DFT results

With vdW-DF-cx, we obtain for SrTl₂O₂ [R-3m] a unit cell volume (hexagonal axes, Z = 3) of 311.3 Å³.

Calculations on LiTaIrAl [F-43m] with MS2 yield a unit cell volume (Z = 4) of 228.0 Å³.